DFT results

With r2SCAN+rVV10, we obtain for tetragonal Zr2CuSb3 (zirconium copper antimonide) in P-4m2 a heat of formation of -0.5 eV atom⁻¹.
With r2SCAN meta-GGA, we obtain for orthorhombic MnV4N5 (manganese vanadium nitride) in Cmcm a crystal density of 6.34 g cm⁻³ and a density of states at the Fermi level of 0.122 per eV per atom.
Calculations on trigonal Tl3InCl6 (thallium indium chloride) in P312 with HSEsol yield a magnetic moment per atom of 0.0 μ_B/atom.
With LAK, we obtain for aluminium antimonide a mh* (harmonic average over directions) of 0.193 m_0. When it is measured, the hole mass is 0.4 m_e (mean value).
Calculations on cubic Li-Sr compound Li2Sr in Fd-3m with r2SCAN meta-GGA yield a crystal density of 1.69 g cm⁻³, a formation energy ΔEcp relative to the most competing phases of 8 meV atom⁻¹, a cohesive energy of 1.65 eV atom⁻¹ and a density of states at the Fermi level of 0.89 per eV per atom.
With r2SCAN meta-GGA, we obtain for cubic AgCo2Ge (silver cobalt germanide) in Fm-3m (constrained to the LiCo2Ge lattice) (remark: doubtful) a magnetic moment per atom of 0.3 μ_B/atom.
Calculations on cubic Sc-Ni-Ir compound ScNiIr6 in Fm-3m with DFT (PBEsol) yield a magnetic moment per atom of 0.0 μ_B/atom.
Calculations on cubic Ti-W-Ru-Al compound TiWRuAl in F-43m with DFT (PBEsol) yield a V/N of 15 A^3/atom.
Calculations on InSe–GaSe mixed crystal with 40% GaSe and Cd impurities at a density of 10^16.7 cm⁻³ (growth conditions: 650 °C, anion share 1) with VASP (PBEsol with hybrid band edges) (remark: in holes, at the solubility limit) yield a log₁₀(doping limit/cm⁻³) of 16.32.
With AM05, we obtain for zinc(II) selenide (-0.75% biaxial strain parallel to (001)) a mh* (harmonic average over directions) of 0.236 m_0, a strain energy per atom of 0.536 meV atom⁻¹ and a mean biaxial stress (tension positive) of -0.517 GPa. In experiments on unstrained ZnSe (zincblende, F-43m), the hole mass is 0.6 m_e (300 K).
Calculations on monoclinic Fe3SbAs2O12 in P21/c with r2SCAN+U yield a calculated energy band gap of 2.2 eV.
With r2SCAN meta-GGA, we obtain for cubic La-Mg-Ag compound LaMgAg2 in Fm-3m a crystal density of 6.65 g cm⁻³, a cohesive energy of 3.10 eV atom⁻¹ and a density of states at the Fermi level of 1.10 per eV per atom.